* MgMoTeO6 in P21212, F on O's site, site 4c at 0.22 0.67 0.11: r2SCAN+rVV10 with HSE06 band edges ZPL energy for hole capture by the 0 charge state 3.27 eV, reorganisation energy λ for hole capture by a centre of charge 0 1.12 eV, ⟨ħω⟩ (h⁺ capture, initial q = 0) 49 meV, S (Huang–Rhys, lower bound) for h⁺ capture at q = 0 22.7, classical energy barrier for hole capture by multiphonon emission at charge 0 1.03 eV, free-to-bound emission peak (radiative hole capture, initial q = 0) 2.15 eV
* CaY2O4 in Cmcm, lithium dopant on a calcium site: r2SCAN with HSE06 band edges ZPL (e⁻ capture at q = 0) 3.86 eV, Franck–Condon shift for electron capture at charge 0 1.27 eV, average phonon energy for electron capture in charge state 0 47 meV, lower bound on the Huang–Rhys factor S for electron capture in charge state 0 27.3, classical ΔEb for nonradiative electron capture at charge 0 1.31 eV, PL peak position for radiative electron capture by the 0 charge state 2.58 eV
* CuAsO4 in C2/m, molybdenum dopant on an arsenic site: r2SCAN+rVV10 with HSE06 band edges ZPL energy for hole capture by the 0 charge state 1.31 eV, reorganisation energy λ for hole capture by a centre of charge 0 0.18 eV, ⟨ħω⟩ (h⁺ capture, initial q = 0) 61 meV, free-to-bound emission peak (radiative hole capture, initial q = 0) 1.13 eV, emission bandwidth at 300 K for hole capture by a center of charge 0 0.27 eV
* MgO, interstitial nickel atom: HSE06 (remark: further charges may be stable) ZPL energy for hole capture by the 0 charge state 4.24 eV, reorganisation energy λ for hole capture by a centre of charge 0 1.42 eV, ⟨ħω⟩ (h⁺ capture, initial q = 0) 63 meV, classical energy barrier for hole capture by multiphonon emission at charge 0 1.40 eV, free-to-bound emission peak (radiative hole capture, initial q = 0) 2.82 eV, emission bandwidth at 300 K for hole capture by a center of charge 0 0.77 eV
* Ba2MgSi2O7 in C2/c, Al on Mg's site: r2SCAN with HSE06 band edges ZPL energy for hole capture by the 0 charge state 5.70 eV, reorganisation energy λ for hole capture by a centre of charge 0 0.78 eV, ⟨ħω⟩ (h⁺ capture, initial q = 0) 68 meV, S (Huang–Rhys, lower bound) for h⁺ capture at q = 0 11.5, classical energy barrier for hole capture by multiphonon emission at charge 0 7.71 eV, free-to-bound emission peak (radiative hole capture, initial q = 0) 4.92 eV
* TlTaS3 in Pnma, W on Ta's site: r2SCAN with HSE06 band edges ZPL energy for hole capture by the 0 charge state 0.73 eV, reorganisation energy λ for hole capture by a centre of charge 0 0.35 eV, ⟨ħω⟩ (h⁺ capture, initial q = 0) 25 meV, S (Huang–Rhys, lower bound) for h⁺ capture at q = 0 14.0, classical energy barrier for hole capture by multiphonon emission at charge 0 0.11 eV, free-to-bound emission peak (radiative hole capture, initial q = 0) 0.38 eV
* alpha-Al2O3 in R-3c, Mn on Al's site: r2SCAN with HSE06 band edges (remark: further charges may be stable) ZPL energy for hole capture by the -1 charge state 4.27 eV, reorganisation energy λ for hole capture by a centre of charge -1 1.46 eV, ⟨ħω⟩ (h⁺ capture, initial q = -1) 73 meV, S (Huang–Rhys, lower bound) for h⁺ capture at q = -1 20.2, classical energy barrier for hole capture by multiphonon emission at charge -1 1.34 eV, free-to-bound emission peak (radiative hole capture, initial q = -1) 2.80 eV
* RbTmP4O12 in P21/c, vacant rubidium site: r2SCAN with HSE06 band edges (remark: further charges may be stable) ZPL (e⁻ capture at q = 0) 5.85 eV, Franck–Condon shift for electron capture at charge 0 1.52 eV, average phonon energy for electron capture in charge state 0 88 meV, lower bound on the Huang–Rhys factor S for electron capture in charge state 0 17.3, classical ΔEb for nonradiative electron capture at charge 0 3.09 eV, PL peak position for radiative electron capture by the 0 charge state 4.33 eV
* LaCuSe2 in P21/c, interstitial hydrogen atom: r2SCAN with HSE06 band edges ZPL (e⁻ capture at q = 0) 0.98 eV, Franck–Condon shift for electron capture at charge 0 0.27 eV, average phonon energy for electron capture in charge state 0 51 meV, classical ΔEb for nonradiative electron capture at charge 0 0.47 eV, PL peak position for radiative electron capture by the 0 charge state 0.71 eV, emission FWHM at 300 K for electron capture in charge state 0 0.32 eV
* LaBi3Te6 in P21/m, Zr on La's site: r2SCAN+rVV10 with HSE06 band edges ZPL energy for hole capture by the 0 charge state 0.89 eV, reorganisation energy λ for hole capture by a centre of charge 0 0.11 eV, free-to-bound emission peak (radiative hole capture, initial q = 0) 0.78 eV, emission bandwidth at 300 K for hole capture by a center of charge 0 0.18 eV
* Ga2SbP in I-42d, vacant phosphorus site: r2SCAN with HSE06 band edges ZPL (e⁻ capture at q = +1) 0.92 eV, Franck–Condon shift for electron capture at charge +1 0.37 eV, average phonon energy for electron capture in charge state +1 14 meV, lower bound on the Huang–Rhys factor S for electron capture in charge state +1 26.9, classical ΔEb for nonradiative electron capture at charge +1 0.20 eV, PL peak position for radiative electron capture by the +1 charge state 0.55 eV
* MgCd4Te5 in I-4m2, interstitial cadmium: r2SCAN+rVV10 with HSE06 band edges (remark: further charges may be stable) ZPL energy for hole capture by the +1 charge state 1.44 eV, reorganisation energy λ for hole capture by a centre of charge +1 0.29 eV, ⟨ħω⟩ (h⁺ capture, initial q = +1) 19 meV, S (Huang–Rhys, lower bound) for h⁺ capture at q = +1 15.2, classical energy barrier for hole capture by multiphonon emission at charge +1 1.15 eV, free-to-bound emission peak (radiative hole capture, initial q = +1) 1.15 eV
* Ga2Si2O7 in P21/c, vacant gallium site: r2SCAN with HSE06 band edges ZPL (e⁻ capture at q = -2) 2.56 eV, Franck–Condon shift for electron capture at charge -2 2.05 eV, average phonon energy for electron capture in charge state -2 67 meV, classical ΔEb for nonradiative electron capture at charge -2 0.03 eV
* MgTi2O2(PO4)2 in P21/c, aluminum dopant on a titanium site: r2SCAN with HSE06 band edges ZPL (e⁻ capture at q = 0) 3.20 eV, Franck–Condon shift for electron capture at charge 0 1.65 eV, average phonon energy for electron capture in charge state 0 66 meV, lower bound on the Huang–Rhys factor S for electron capture in charge state 0 24.8, classical ΔEb for nonradiative electron capture at charge 0 0.37 eV, PL peak position for radiative electron capture by the 0 charge state 1.55 eV
* Hg3Se2Cl2 in I213, N on Se's site: r2SCAN+rVV10 with HSE06 band edges ZPL energy for hole capture by the -1 charge state 1.58 eV, reorganisation energy λ for hole capture by a centre of charge -1 0.86 eV, ⟨ħω⟩ (h⁺ capture, initial q = -1) 20 meV, S (Huang–Rhys, lower bound) for h⁺ capture at q = -1 42.4, classical energy barrier for hole capture by multiphonon emission at charge -1 0.15 eV, free-to-bound emission peak (radiative hole capture, initial q = -1) 0.71 eV
* Sr3SbBO3 in P63/mmc, nitrogen dopant on an oxygen site: r2SCAN with HSE06 band edges (remark: further charges may be stable) ZPL (e⁻ capture at q = 0) 2.00 eV, Franck–Condon shift for electron capture at charge 0 0.67 eV, average phonon energy for electron capture in charge state 0 70 meV, lower bound on the Huang–Rhys factor S for electron capture in charge state 0 9.6, classical ΔEb for nonradiative electron capture at charge 0 0.65 eV, PL peak position for radiative electron capture by the 0 charge state 1.32 eV